Simulation summary

Within DFT (PBEsol), Ba$_{3}$SrHf$_{2}$O$_{8}$ (space group Amm2) is found to have a unit cell volume of 447.1 Å³ and a number of atoms in the cell of 28. Within r2SCAN meta-GGA, HfZr$_{6}$In (space group Amm2) is found to have a unit cell volume of 1098 Å³ and a number of atoms in the cell of 48. Within r2SCAN+rVV10, C$_{18}$H$_{26}$ (space group P-1) is found to have a unit cell volume (44 atoms) of 338.8 Å³. NbWCN (space group Pmma) was studied in PET-OMAD-S (machine-learned potential), where its unit cell volume equals 82.89 Å³ and its number of atoms in the cell equals 8. ScLuAl$_{2}$O$_{6}$ (space group P-3m1) was studied in DFT (PBE), where its unit cell volume (Z = 1) equals 111.3 Å³. ScIn$_{5}$B$_{2}$N$_{8}$ (space group P3m1) was studied in PET-OMat-S (machine-learned potential), where its unit cell volume equals 217.3 Å³ and its number of atoms in the cell equals 16. PtAsS (space group P213) was studied in PET-MAD-S 1.6 (machine-learned potential), where its unit cell volume equals 215.3 Å³ and its number of atoms in the cell equals 12. Within DFT (PBE), LiNi6Si4 (space group R-3m) is found to have a unit cell volume (hexagonal axes, Z = 3) of 383.1 Å³. Within MACE-MPA-0 (machine-learned potential), IrRhP$_{2}$S$_{2}$ (space group P2$_{1}$) is found to have a unit cell volume of 188.2 Å³ and a number of atoms in the cell of 12. Sc$_{2}$Cu$_{2}$Ga (space group P4/mbm) was studied in DFT (PBEsol), where its unit cell volume (10 atoms) equals 164.6 Å³. Within r2SCAN meta-GGA, CaGeN2 (space group I-42d) is found to have a unit cell volume (16 atoms) of 210.7 Å³ and a volume per atom of 13.17 Å³. InGa3Se4 (space group P3m1) was studied in r2SCAN+rVV10, where its unit cell volume equals 205.2 Å³, its number of formula units Z equals 1 and its volume per atom equals 25.65 Å³. Within BLYP, V$_{2}$PdN (space group R3m) is found to have a unit cell volume (hexagonal axes) of 147.3 Å³ and a number of formula units Z of 3. Within r2SCAN meta-GGA, NaPtIrO$_{6}$ (space group P-31c) is found to have a unit cell volume of 233.3 Å³ and a number of formula units Z of 2. Ti$_{2}$CdPb (space group Pmmm) was studied in r2SCAN+rVV10, where its unit cell volume (Z = 1) equals 76.77 Å³. Within DFT (PBEsol), Ba$_{2}$TiSe$_{4}$ (space group I4/mmm) is found to have a unit cell volume of 390.1 Å³ and a number of atoms in the cell of 14.